DFT results

Within r2SCAN meta-GGA, chalcopyrite BeCN2 is found to have a unit cell volume (Z = 4) of 97.94 Å³.
cubic ScHf3Ni2 [Fd-3m, No. 227] was studied in r2SCAN meta-GGA, where its unit cell volume equals 1763 Å³, its number of atoms in the cell equals 96 and its volume per atom equals 18.36 Å³.
ZrHg7As16 [C2] was studied in r²SCAN+rVV10, where its conventional cell volume (Z = 2) equals 1149 Å³.
monoclinic Bi4PO4Cl [C2/m, No. 12] was studied in DFT (PBE), where its volume of the unit cell (20 atoms) equals 390.1 Å³.
Within AM05, tetragonal V2Fe2BiAs [P-4m2, No. 115] is found to have a volume of the conventional unit cell of 90.11 Å³ and a number of formula units Z of 1.
hexagonal GaB2As3 [P6_3mc, No. 186] was studied in r2SCAN meta-GGA, where its cell volume (Z = 2) equals 198.1 Å³.
Within r2SCAN meta-GGA, orthorhombic Ga2TaO5 [Pca2_1, No. 29] is found to have a unit cell volume of 746.2 Å³ and a number of formula units Z of 8.
Within r2SCAN meta-GGA, orthorhombic Mn8Ge [Fmmm, No. 69] is found to have a unit cell volume of 531.7 Å³ and a number of formula units Z of 4.
Fe2CoSi [Immm] was studied in r2SCAN meta-GGA, where its cell volume equals 88.96 Å³ and its number of atoms in the cell equals 8.
SrCuBi [Cmcm] was studied in HSE06 hybrid DFT, where its cell volume (12 atoms) equals 335.4 Å³ and its volume per atom equals 27.95 Å³.
monoclinic In3AlSe5S [Pm, No. 6] was studied in r²SCAN+rVV10, where its unit cell volume (10 atoms) equals 258.2 Å³.
Within MS2, orthorhombic Al4P3As [Amm2, No. 38] is found to have a unit cell volume of 336.2 Å³ and a number of atoms in the cell of 16.
PdCuAu3 [Cm] was studied in PET-OMAD-S (machine-learned potential), where its cell volume (Z = 2) equals 154.0 Å³ and its volume per atom equals 15.40 Å³.
Within TM, monoclinic bismuth ferrite [Pm, No. 6] (remark: not the ground state) is found to have a volume of the unit cell (5 atoms) of 66.77 Å³.
Within DFT (PBEsol), monoclinic Ti2Nb2Tc [C2/m, No. 12] is found to have a cell volume V of 161.9 Å³ and a number of formula units Z of 2.
Within MACE-MPA-0 (machine-learned potential), orthorhombic IrSi2 [Pnnm, No. 58] is found to have a unit cell volume (Z = 2) of 95.92 Å³ and a volume per atom of 15.99 Å³.
Within DFT (PBEsol), HfSn [P213] is found to have a conventional cell volume (Z = 4) of 174.9 Å³.
monoclinic SrPbLa2Ga2O8 [P2_1, No. 4] was studied in r2SCAN meta-GGA, where its unit cell volume equals 423.6 Å³ and its number of atoms in the cell equals 28.
SnGeSe2 [Cm] was studied in DFT-LDA, where its unit cell volume (8 atoms) equals 187.1 Å³ and its volume per atom equals 23.39 Å³.
trigonal GaAl3AsP3 [P3m1, No. 156] was studied in optB88-vdW, where its volume of the unit cell equals 171.5 Å³ and its number of formula units Z equals 1.
Within DFT (PBE), trigonal AlGa5N6 [P31m, No. 157] is found to have a unit-cell volume (Z = 1) of 138.8 Å³.
Within SOGGA11, orthorhombic Al2BiSbO8 [Immm, No. 71] is found to have a volume of the conventional unit cell (24 atoms) of 262.6 Å³.
Within r2SCAN meta-GGA, hexagonal Y2ScGa6 [P6/mmm, No. 191] is found to have a cell volume (Z = 1) of 180.9 Å³.
orthorhombic tin monosulfide [Pnma, No. 62] was studied in HSE06+D3, where its unit-cell volume (Z = 4) equals 185.5 Å³.